{"compound": "R3c LiTaO3(11-20) on P-3m1 CaCd2Sb2(10-11)", "method": "r2SCAN+rVV10 with HSE06 band edges", "valence band offset Ev(film) − Ev(substrate) [eV]": -4.53, "conduction band offset Ec(film) − Ec(substrate) [eV]": 0.13}
{"compound": "Bi2SeS2", "space_group": "R-3m", "system": "(0001) surface, ending in S over Bi, from the bulk band edges", "method": "r2SCAN+rVV10", "surface EA [eV]": 5.27}
{"compound": "Ti6AsN4", "space_group": "Cmcm", "method": "r2SCAN meta-GGA", "unscreened intraband plasma energy [eV]": 2.86, "minimum unscreened ħω_p over polarizations [eV]": 2.48, "lowest plasmon energy [eV]": 16.15, "−Re(ε)/Im(ε) at a wavelength of 633 nm": 0.32, "solar absorptance of an opaque sample [%]": 37, "luminous transmittance of a 10 nm thick film [%]": 24}
{"compound": "CaPdAl2", "space_group": "Cmcm", "method": "r2SCAN meta-GGA", "ρλ along the worst axis [×10⁻¹⁶ Ω m²]": 19.8}